Computed values

## Rb3NaMo2O8 (P-3m1, #164)
r2SCAN results
cell volume: 256.5 Å³
number of formula units Z: 1

## Ti2Ru2C3N (Cmmm, #65)
BEEF-vdW results
cell volume (16 atoms): 164.3 Å³

## ordered Ta0.5Nb0.5N (Cm, #8)
r2SCAN results
cell volume (16 atoms): 173.6 Å³

## Sr4VSb3O14 (Pmc21, #26)
r2SCAN+U results
cell volume: 589.2 Å³
number of formula units Z: 2
volume per atom: 13.39 Å³

## Si3C (R3m, #160)
PET-OMAD-S (machine-learned potential) results
cell volume (hexagonal axes, Z = 3): 174.4 Å³

## Ta3CoAu2Zn6 (Cmmm)
r2SCAN+rVV10 results
remark: not the ground state
cell volume (Z = 2): 359.3 Å³
volume per atom: 14.97 Å³

## H4PbAsCl3 (R3)
LDA results
cell volume (hexagonal axes): 512.4 Å³
number of formula units Z: 3

## Ga2NAs (Cm, #8)
PET-MAD-S 1.6 (machine-learned potential) results
cell volume: 396.3 Å³
number of formula units Z: 6
volume per atom: 16.51 Å³